DFT results

tetragonal Zr8CuNiGa2 [#89] / MS-B86bl / unit cell volume (Z = 1) 234.1 Å³ / volume per atom 19.51 Å³
CsGaSe3 [P21/c] / r2SCAN / unit cell volume (Z = 4) 672.8 Å³
tetragonal SrAu3Sn [#129] / r2SCAN / unit cell volume (10 atoms) 242.9 Å³ / volume per atom 24.29 Å³
rhombohedral Bi2PTeI [#160] / rev-vdW-DF2 / cell volume V (hexagonal axes) 486.6 Å³ / number of formula units Z 3 / volume per atom 32.44 Å³
orthorhombic TiRuCu [#63] / r2SCAN / cell volume V (12 atoms) 162.9 Å³ / volume per atom 13.58 Å³
orthorhombic ordered Mg0.25Cd0.75Se0.25Te0.25S0.5 [#38] / HSE06 / unit-cell volume (16 atoms) 448.4 Å³ / volume per atom 28.02 Å³
Ti6MoWC2N2 [C2] / PET-MAD-S 1.6 (machine-learned potential) / unit cell volume 302.5 Å³ / number of formula units Z 2
CdPbSSe [R3m] / PBEsol / unit-cell volume (hexagonal axes) 286.6 Å³ / number of formula units Z 3 / volume per atom 23.88 Å³
orthorhombic Co2NiSi6 [#71] / optB88-vdW / cell volume 234.4 Å³ / number of atoms in the cell 18
cubic Hg27S26Br [#216] / HSE06 / unit cell volume (Z = 4) 5698 Å³ / volume per atom 26.38 Å³
tetragonal TiMo2Ga [#123] / PBEsol / unit-cell volume (Z = 1) 59.98 Å³
Rh3AuZn2 [P4/mmm] / PET-OMAD-S (machine-learned potential) / unit cell volume 83.02 Å³ / number of formula units Z 1 / volume per atom 13.84 Å³
CaAlTeO6 [P-31c] / r2SCAN / cell volume V (Z = 2) 221.6 Å³
tetragonal Al2TeS [#123] / r2SCAN / unit cell volume 85.79 Å³ / number of formula units Z 1
MgTiN2 [Fd-3m] / r2SCAN / unit cell volume (Z = 16) 624.6 Å³
cubic Sc5Mg24 [#217] / r2SCAN / unit cell volume (Z = 2) 1329 Å³